{"compound": "PtNi6Cu", "space_group": "#123", "method": "HSE12", "remark": "doubtful", "cell volume [Å³]": 99.01, "number of atoms in the cell": 8}
{"compound": "Cr5W4", "space_group": "P-3m1", "method": "GGA-PBEsol", "cell volume [Å³]": 119.2, "number of formula units Z": 1}
{"compound": "Ag6As2O6SeS", "space_group": "R3", "method": "HSE", "cell volume (hexagonal axes) [Å³]": 889.4, "number of atoms in the cell": 48}
{"compound": "LiRuGa2", "space_group": "#225", "method": "r²SCAN", "cell volume (16 atoms) [Å³]": 216.2}
{"compound": "LiZr3C2", "space_group": "#194", "method": "SOGGA", "cell volume (12 atoms) [Å³]": 200.5}
{"compound": "Ca16CrMo15O48", "space_group": "#2", "method": "r²SCAN+U", "cell volume (Z = 1) [Å³]": 953.6}
{"compound": "Ag2HgGeSe4", "space_group": "#82", "method": "HSE", "cell volume (Z = 2) [Å³]": 428.8}
{"compound": "GaAlP2", "space_group": "#115", "method": "GFN1-xTB (tight binding)", "cell volume [Å³]": 87.69, "number of formula units Z": 1}